Computed values

TiNi₃ (Fm3̄m, #225); v2-sregTM; optical reflectance for 589 nm light 54.72 %; n at 589 nm 3.994; imaginary part of the refractive index at 589 nm 3.216; n at 193 nm 0.710; imaginary part of the refractive index at 193 nm 1.659
Rb4La3SbS8 (R-3m); r2SCAN+rVV10 shifted to the HSE06 gap; ordinary-ray index of refraction at a wavelength of 589 nm 2.59; refractive index at 589 nm for light polarized along c 2.34
LaIr (P6₃/mmc, #194); r2SCAN meta-GGA; ρλ along the worst axis 28.4 ×10⁻¹⁶ Ω m²
monazite-type SrSeO₄, interstitial H atom; HSE06 hybrid DFT; (+/-) defect level above the top of the valence band 3.54 eV; (+/-) defect level below the bottom of the conduction band 2.42 eV
Pb₃CdSnTe₅ (R3̄m, #166), R3m configuration, 14% heteroatomic pairs; HSE06 hybrid DFT; calculated E_gap 0.69 eV
tetragonal Ta₃B₂ (100) deposited on tetragonal InGaAs₂ (100) [zincblende (110)]; r2SCAN+rVV10 (remark: this method failed a lab check: work of separation); W_sep 2.57 J/m^2
TaGe (P2₁3, #198); r2SCAN with the coupling to phonons; electronic specific heat coefficient γ calculated with r2SCAN 1.87 mJ/(mol K²)
BaSr3 (P2/m); r2SCAN meta-GGA; crystallographic density Dx 2.81 g/cc
Ti₂NbV₂Fe (C2/m, #12); r2SCAN meta-GGA; atomic volume 15.0 A^3/atom
Ni₅GaSi (P4/mmm, #123); r2SCAN meta-GGA; incompressibility 197 GPa
CeCuOTe (P2₁/m, #11); r2SCAN meta-GGA; E_above_hull 14 meV per atom; atomization energy per atom 5.27 eV atom⁻¹; crystallographic density Dx 7.20 g/cc; formation energy per atom including spin-orbit coupling -2.015 eV atom⁻¹
K2Au(HF2)F4 (P-1); r2SCAN meta-GGA; highest H NQR frequency 0.039 MHz
Y₄C₇ (P2₁/c, #14); r2SCAN meta-GGA; E_above_hull 0.0 meV per atom; atomization energy per atom 6.79 eV atom⁻¹; crystallographic density Dx 4.59 g/cc
NASICON-type MgTi₄(PO₄)₆; r2SCAN meta-GGA; energy separation ΔE to the next valence band 0.13 eV
LaInO3 (Imma); r2SCAN meta-GGA; E_above_hull 31 meV per atom; atomization energy per atom 5.74 eV atom⁻¹; crystallographic density Dx 7.09 g/cc
LaHfTaO₆ (P3̄1c, #163); r2SCAN + SOC; VB spin splitting 0.00 meV; VB spin-splitting coefficient α 0.00 eV Å; CB spin splitting 0.00 meV; k-linear conduction-band spin-splitting coefficient 0.00 eV Å
CuNi₂F₆ (P4₂/mnm, #136); HSE06 hybrid DFT; calculated E_gap 3.97 eV
CsTlUBr₆ (P3̄1c, #163); HSE06 hybrid DFT; calculated E_gap 2.97 eV
ScNiRu₂C (P4/mmm, #123); r2SCAN meta-GGA; atomic volume 12.7 A^3/atom
SrCaAg₂Ni₂Si₄ (C222, #21); HSE06 hybrid DFT; lowest ω_opt(Γ) (< 0 if imaginary) 55.94 cm⁻¹
Al8C3N4 (R-3m); r2SCAN meta-GGA; one-dimensional rms displacement of Al atoms at 0 K 0.044 Å; one-dimensional rms displacement of C atoms at 0 K 0.050 Å; one-dimensional rms displacement of N atoms at 0 K 0.050 Å
C₄₀H₂₈N₂NiO₆ (P1̄, #2); r2SCAN+rVV10; 2p-projected electron count per N site in the occupied bands 3.2; centroid of the occupied N 2p PDOS (E_VBM = 0) -5.05 eV; 1s-projected electron count per H site in the occupied bands 0.7; centroid of the occupied H 1s PDOS (E_VBM = 0) -6.69 eV; 3d-projected electron count per Ni site in the occupied bands 8.2; centroid of the occupied Ni 3d PDOS (E_VBM = 0) -1.74 eV
Ta₂Ru₂VN₅ (P6̄m2, #187); DFT (PBEsol); DOS near EF (about ±0.2 eV) 0.633 states/eV per atom
BaInSb (P3m1, #156); DFT-LDA; mh* (harmonic average over directions) 0.182 m₀